Computed values

| compound | symmetry | case | theory | result |
|---|---|---|---|---|
| IrCu | P4/mmm | - | GGA-PBEsol | c<sub>13</sub> 231.3 GPa; c<sub>33</sub> 272.0 GPa; c<sub>44</sub> 122.5 GPa; isotropic Poisson ratio (VRH) 0.356; longitudinal wave speed c<sub>L</sub> in a polycrystal 4.770 km s⁻¹; S-wave velocity of the polycrystalline material 2.256 km s⁻¹ |
| TaNbC | P3m1 | - | r²SCAN | c<sub>13</sub> 135.1 GPa; c<sub>33</sub> 488.6 GPa; c<sub>44</sub> 111.3 GPa; direction-averaged ω<sub>p</sub> 3.373 eV; Drude plasma frequency for light polarized in the basal plane 3.244 eV; (ρλ)_avg over directions 24.02 10⁻¹⁶ Ω m² |
| distrontium nitride | R-3m | - | GGA-PBE | c<sub>13</sub> 4.27 GPa; c<sub>33</sub> 42.42 GPa; c<sub>44</sub> 2.32 GPa; isotropic Poisson ratio (VRH) 0.320 |
| TiSiC2 | P3m1 | - | GGA-PBEsol | c<sub>13</sub> 135.9 GPa; c<sub>33</sub> 192.0 GPa; c<sub>44</sub> 70.88 GPa; isotropic Poisson ratio (VRH) 0.311; longitudinal wave speed c<sub>L</sub> in a polycrystal 8.868 km s⁻¹; S-wave velocity of the polycrystalline material 4.646 km s⁻¹ |
| HfTaC<sub>2</sub> | P4/mmm | - | GGA-PBEsol | c<sub>13</sub> 111.8 GPa; c<sub>33</sub> 686.7 GPa; c<sub>44</sub> 193.2 GPa; direction-averaged ω<sub>p</sub> 6.589 eV; Drude plasma frequency for light polarized in the basal plane 6.434 eV; c-axis Drude plasma frequency 6.887 eV |
| chalcopyrite lithium gallium ditelluride | I-42d | pressure: 1 GPa | GGA-PBEsol | c<sub>13</sub> 30.40 GPa; c<sub>33</sub> 45.71 GPa; c<sub>44</sub> 18.59 GPa; isotropic Poisson ratio (VRH) 0.338; longitudinal wave speed c<sub>L</sub> in a polycrystal 3.224 km s⁻¹; S-wave velocity of the polycrystalline material 1.596 km s⁻¹ |
| NbSiC<sub>2</sub> | P-4m2 | - | DFT-LDA | c<sub>13</sub> 157.8 GPa; c<sub>33</sub> 327.5 GPa; c<sub>44</sub> 53.45 GPa; isotropic Poisson ratio (VRH) 0.388; longitudinal wave speed c<sub>L</sub> in a polycrystal 7.355 km s⁻¹; S-wave velocity of the polycrystalline material 3.144 km s⁻¹ |
| TiIrAl | I4mm | - | r²SCAN | c<sub>13</sub> 149.1 GPa; c<sub>33</sub> 196.9 GPa; c<sub>44</sub> 110.4 GPa; direction-averaged ω<sub>p</sub> 3.359 eV; Drude plasma frequency for light polarized in the basal plane 3.045 eV; c-axis Drude plasma frequency 3.913 eV |
| Ir<sub>3</sub>Cu | P-6m2 | - | r²SCAN | c<sub>13</sub> 194.2 GPa; c<sub>33</sub> 474.2 GPa; c<sub>44</sub> 87.82 GPa; isotropic Poisson ratio (VRH) 0.314; longitudinal wave speed c<sub>L</sub> in a polycrystal 4.975 km s⁻¹; S-wave velocity of the polycrystalline material 2.591 km s⁻¹ |
| ordered In<sub>0.5</sub>Sc<sub>0.5</sub>N | P-4m2 | - | GGA-PBEsol | c<sub>13</sub> 122.8 GPa; c<sub>33</sub> 166.1 GPa; c<sub>44</sub> 60.84 GPa; isotropic Poisson ratio (VRH) 0.359; longitudinal wave speed c<sub>L</sub> in a polycrystal 6.154 km s⁻¹; S-wave velocity of the polycrystalline material 2.888 km s⁻¹ |
| HfTiCN | P4/mmm | - | r²SCAN | c<sub>13</sub> 112.2 GPa; c<sub>33</sub> 540.8 GPa; c<sub>44</sub> 184.5 GPa; direction-averaged ω<sub>p</sub> 5.999 eV; Drude plasma frequency for light polarized in the basal plane 5.967 eV; c-axis Drude plasma frequency 6.062 eV |
| barium digermanide | P-3m1 | - | GGA-PBEsol | c<sub>13</sub> 32.53 GPa; c<sub>33</sub> 73.28 GPa; c<sub>44</sub> 44.50 GPa; isotropic Poisson ratio (VRH) 0.242; longitudinal wave speed c<sub>L</sub> in a polycrystal 3.934 km s⁻¹; S-wave velocity of the polycrystalline material 2.296 km s⁻¹ |